First-principles data

With r²SCAN, we obtain for SrGeF<sub>6</sub> in No. 225 a B/G ratio of 2.66, a P-wave velocity V<sub>P</sub> of 5.21 km/s, a transverse wave speed c<sub>T</sub> of 2.61 km/s, a mean sound velocity v<sub>m</sub> of 2.92 km/s, a θ<sub>Debye</sub> of 329 K and a κ<sub>min</sub> of 0.83 W/m·K. Calculations on Ba<sub>2</sub>Rh<sub>3</sub>Sn in No. 166 with r²SCAN (remark: metallic, and in good metals electrons carry most of the heat) yield a B/G ratio of 2.54, a P-wave velocity V<sub>P</sub> of 3.88 km/s, a transverse wave speed c<sub>T</sub> of 1.97 km/s, a mean sound velocity v<sub>m</sub> of 2.21 km/s, a θ<sub>Debye</sub> of 235 K and a κ<sub>min</sub> of 0.55 W/m·K. Calculations on SrCa<sub>8</sub>Ir<sub>2</sub> in No. 12 with r²SCAN (remark: metallic, and in good metals electrons carry most of the heat) yield a B/G ratio of 2.02, a P-wave velocity V<sub>P</sub> of 3.11 km/s, a transverse wave speed c<sub>T</sub> of 1.70 km/s, a mean sound velocity v<sub>m</sub> of 1.90 km/s, a θ<sub>Debye</sub> of 173 K and a κ<sub>min</sub> of 0.34 W/m·K. With r²SCAN, we obtain for LaMg<sub>2</sub>Pd<sub>4</sub>Al in No. 166 (remark: metallic, and in good metals electrons carry most of the heat) a B/G ratio of 3.66, a P-wave velocity V<sub>P</sub> of 4.11 km/s, a transverse wave speed c<sub>T</sub> of 1.84 km/s, a mean sound velocity v<sub>m</sub> of 2.08 km/s, a θ<sub>Debye</sub> of 234 K and a κ<sub>min</sub> of 0.62 W/m·K. With r²SCAN, we obtain for MgWFe<sub>4</sub> in No. 216 (remark: metallic, and in good metals electrons carry most of the heat) a B/G ratio of 1.58, a P-wave velocity V<sub>P</sub> of 5.56 km/s, a transverse wave speed c<sub>T</sub> of 3.26 km/s, a mean sound velocity v<sub>m</sub> of 3.61 km/s, a θ<sub>Debye</sub> of 456 K and a κ<sub>min</sub> of 1.2 W/m·K. Calculations on ThIrAl in P-62m with r²SCAN (remark: metallic, and in good metals electrons carry most of the heat) yield a B/G ratio of 2.70, a P-wave velocity V<sub>P</sub> of 4.13 km/s, a transverse wave speed c<sub>T</sub> of 2.06 km/s, a mean sound velocity v<sub>m</sub> of 2.31 km/s, a θ<sub>Debye</sub> of 250 K and a κ<sub>min</sub> of 0.61 W/m·K. Calculations on La<sub>3</sub>MnAl<sub>3</sub>Si<sub>2</sub> in No. 189 with r²SCAN (remark: metallic, and in good metals electrons carry most of the heat) yield a B/G ratio of 1.49, a P-wave velocity V<sub>P</sub> of 5.21 km/s, a transverse wave speed c<sub>T</sub> of 3.10 km/s, a mean sound velocity v<sub>m</sub> of 3.43 km/s, a θ<sub>Debye</sub> of 362 K and a κ<sub>min</sub> of 0.80 W/m·K. Calculations on CaNi3(CO3)4 in R32 with r2SCAN+U yield a B/G ratio of 2.77, a P-wave velocity V<sub>P</sub> of 7.09 km/s, a transverse wave speed c<sub>T</sub> of 3.50 km/s, a mean sound velocity v<sub>m</sub> of 3.93 km/s, a θ<sub>Debye</sub> of 543 K and a κ<sub>min</sub> of 1.7 W/m·K. With r²SCAN, we obtain for Sc8Ni2Ir in C2/m (remark: metallic, and in good metals electrons carry most of the heat) a B/G ratio of 2.52, a P-wave velocity V<sub>P</sub> of 5.08 km/s, a transverse wave speed c<sub>T</sub> of 2.59 km/s, a mean sound velocity v<sub>m</sub> of 2.90 km/s, a θ<sub>Debye</sub> of 320 K and a κ<sub>min</sub> of 0.78 W/m·K. Calculations on thoreaulite (SnTa<sub>2</sub>O<sub>6</sub>) with r²SCAN yield a B/G ratio of 1.75, a P-wave velocity V<sub>P</sub> of 5.18 km/s, a transverse wave speed c<sub>T</sub> of 2.95 km/s, a mean sound velocity v<sub>m</sub> of 3.28 km/s, a θ<sub>Debye</sub> of 415 K and a κ<sub>min</sub> of 1.1 W/m·K. With r²SCAN, we obtain for Sc<sub>6</sub>CSe<sub>3</sub>S<sub>2</sub> in No. 12 (remark: metallic, and in good metals electrons carry most of the heat) a B/G ratio of 1.47, a P-wave velocity V<sub>P</sub> of 6.50 km/s, a transverse wave speed c<sub>T</sub> of 3.88 km/s, a mean sound velocity v<sub>m</sub> of 4.29 km/s, a θ<sub>Debye</sub> of 486 K and a κ<sub>min</sub> of 1.1 W/m·K. Calculations on Ho<sub>3</sub>CuSnS<sub>7</sub> in No. 173 with r²SCAN yield a B/G ratio of 2.11, a P-wave velocity V<sub>P</sub> of 4.28 km/s, a transverse wave speed c<sub>T</sub> of 2.31 km/s, a mean sound velocity v<sub>m</sub> of 2.57 km/s, a θ<sub>Debye</sub> of 278 K and a κ<sub>min</sub> of 0.65 W/m·K. With r2SCAN+U, we obtain for LuMnO3 in Pnma a B/G ratio of 2.35, a P-wave velocity V<sub>P</sub> of 5.83 km/s, a transverse wave speed c<sub>T</sub> of 3.04 km/s, a mean sound velocity v<sub>m</sub> of 3.40 km/s, a θ<sub>Debye</sub> of 455 K and a κ<sub>min</sub> of 1.3 W/m·K. With r2SCAN+rVV10, we obtain for Ba2GaSnAs in P21/m a B/G ratio of 1.81, a P-wave velocity V<sub>P</sub> of 3.26 km/s, a transverse wave speed c<sub>T</sub> of 1.84 km/s, a mean sound velocity v<sub>m</sub> of 2.05 km/s, a θ<sub>Debye</sub> of 185 K and a κ<sub>min</sub> of 0.36 W/m·K. With r²SCAN, we obtain for Y<sub>5</sub>Co<sub>2</sub> in No. 15 (remark: metallic, and in good metals electrons carry most of the heat) a B/G ratio of 2.41, a P-wave velocity V<sub>P</sub> of 3.73 km/s, a transverse wave speed c<sub>T</sub> of 1.93 km/s, a mean sound velocity v<sub>m</sub> of 2.16 km/s, a θ<sub>Debye</sub> of 218 K and a κ<sub>min</sub> of 0.49 W/m·K. With r²SCAN, we obtain for Mg5Zn4Ga in P4/mmm (remark: metallic, and in good metals electrons carry most of the heat) a B/G ratio of 2.59, a P-wave velocity V<sub>P</sub> of 4.48 km/s, a transverse wave speed c<sub>T</sub> of 2.26 km/s, a mean sound velocity v<sub>m</sub> of 2.54 km/s, a θ<sub>Debye</sub> of 290 K and a κ<sub>min</sub> of 0.74 W/m·K.